First-principles data

MnSn(PO₄)₂ (space group P2₁/m, No. 11)
functional: r²SCAN+U
unit cell volume: 296.6 Å³
number of atoms in the cell: 24

Hg₃Se₂Cl₂ (space group I2₁3, No. 199)
functional: r²SCAN+rVV10
cell volume (28 atoms): 743.1 Å³

ThTe₂I₂ (space group C2/m, No. 12)
functional: PET-OMat-S+D3(BJ) (machine-learned potential)
unit cell volume: 768.5 Å³
number of atoms in the cell: 20

HfTaGa (space group Ima2, No. 46)
functional: r²SCAN-L
unit cell volume: 216.1 Å³
number of atoms in the cell: 12

PbBr₂ (space group Fm-3m, No. 225)
functional: r2SCAN
cell volume V: 400.2 Å³
number of formula units Z: 4
volume per atom: 33.35 Å³

Sc2AgRh (space group P4/mmm)
functional: PET-OMAD-S (machine-learned potential)
cell volume: 70.15 Å³
number of formula units Z: 1

Ba₇O₄I₆ (space group C2/m, No. 12)
functional: r²SCAN+rVV10
unit-cell volume: 1161 Å³
number of formula units Z: 2

rock-salt SrO (space group Fm-3m)
functional: PBEsol
unit cell volume (Z = 4): 135.3 Å³